DFT results

When Ba3SrCo4O12 (barium strontium cobalt oxide) (space group Pmm2) is calculated with r²SCAN+U, the Co–O nearest-neighbor distance is 1.87 Å, the Sr–O nearest-neighbor distance is 2.73 Å and the Ba–O nearest-neighbor distance is 2.78 Å. We ran DFT (r2SCAN) on BiInGeO5 (space group C2/c) and found that its formation enthalpy is -1.7 eV atom⁻¹. When the Hf-Ru-Al compound HfRu6Al5 (space group Immm) is calculated with DFT (r2SCAN), the real part ε_1 of the complex permittivity for 633 nm light is -0.15 and the imaginary part of the dielectric function at 633 nm is 7.8. We ran DFT (r2SCAN) on LiBiPt2O4 (lithium bismuth platinum oxide) (space group P4/nmm) and found that its hole effective mass m_h* in the (001) plane is 0.61 m0 and its m_h* (∥ c) is 0.39 m0.